[r2SCAN with HSE06 band edges] trirutile-type MgBi2O6, Tm(Bi) defect (remark: further charges may be stable): number of unpaired electrons outside 4f shells in charge state -1 = 1
[r2SCAN with HSE06 band edges] SrGeTeO6 (P312), Pr on Sr's site (remark: further charges may be stable): number of unpaired electrons outside 4f shells in charge state +1 = 0.00, number of unpaired electrons outside 4f shells in charge state 0 = 1
[r2SCAN with HSE06 band edges] PrLiO2 (#14), Mg(Pr) defect: number of unpaired electrons outside 4f shells in charge state +1 = 0.00, number of unpaired electrons outside 4f shells in charge state 0 = 1, number of unpaired electrons outside 4f shells in charge state -1 = 0.00
[r2SCAN with HSE06 band edges] AlCu2BS4 (#82), Gd(Cu) defect, Wyckoff site 2c, atomic coordinates 0, 0.5, 0.25: number of unpaired electrons outside 4f shells in charge state +2 = 0.00, number of unpaired electrons outside 4f shells in charge state +1 = 1, number of unpaired electrons outside 4f shells in charge state -1 = 1
[r2SCAN with HSE06 band edges] kappa-Al2O3, Gd(Al) defect, site at 0.17 0.03 0, multiplicity 4, Wyckoff letter a: number of unpaired electrons outside 4f shells in charge state +1 = 1, number of unpaired electrons outside 4f shells in charge state 0 = 0.00
[r2SCAN with HSE06 band edges] HoNaRb2F6 (#87), Nd(Na) defect: number of unpaired electrons outside 4f shells in charge state +2 = 0.00, number of unpaired electrons outside 4f shells in charge state +1 = 1, number of unpaired electrons outside 4f shells in charge state 0 = 0.00, number of unpaired electrons outside 4f shells in charge state -1 = 1
[r2SCAN with HSE06 band edges] AgBaSF (#129), Pm(Ag) defect: number of unpaired electrons outside 4f shells in charge state +2 = 0.00, number of unpaired electrons outside 4f shells in charge state +1 = 1, number of unpaired electrons outside 4f shells in charge state 0 = 0.00
[r2SCAN with HSE06 band edges] β-Mo2SmRbO8, Rb(Sm) defect (remark: further charges may be stable): number of unpaired electrons outside 4f shells in charge state -1 = 1, number of unpaired electrons outside 4f shells in charge state -2 = 0.00